When the (10-10) face of AuCoS$_{2}$ (gold cobalt sulfide) (No. 166) (5.7 Å film) is calculated with PBEsol+DMFT, the electronic heat capacity coefficient γ is 3.580 mJ/(mol K²).
We ran PBEsol+DMFT on Ti3Cu4 (I4/mmm) (-1% biaxial strain in the (001) plane) and found that its electronic heat capacity coefficient γ is 16.520 mJ/(mol K²).
We ran PBEsol+DMFT on TcPdO$_{4}$ (technetium palladium oxide) (No. 14) (+3% biaxial strain in the (001) plane) and found that its electronic heat capacity coefficient γ is 14.628 mJ/(mol K²).
We ran PBEsol+DMFT on Pd$_{3}$Al intermetallic (No. 221) and found that its electronic heat capacity coefficient γ is 5.972 mJ/(mol K²).
We ran PBEsol+DMFT on the (100) face of Rh$_{6}$CoPt$_{2}$ intermetallic (No. 12) (5.4 Å film) and found that its electronic heat capacity coefficient γ is 83.403 mJ/(mol K²).
We ran PBEsol+DMFT on Mn$_{4}$AlSnC$_{2}$ (manganese aluminum tin carbide) (No. 187) (remark: not the ground state) and found that its electronic heat capacity coefficient γ is 96.08 mJ/(mol K²).
When the (101) face of TiNb$_{2}$B$_{2}$ (titanium niobium boride) (No. 127) (11.5 Å film) is calculated with PBEsol+DMFT, the electronic heat capacity coefficient γ is 9.730 mJ/(mol K²).
We ran PBEsol+DMFT on Co$_{3}$GeTe$_{2}$ (No. 194) and found that its electronic heat capacity coefficient γ is 22.110 mJ/(mol K²).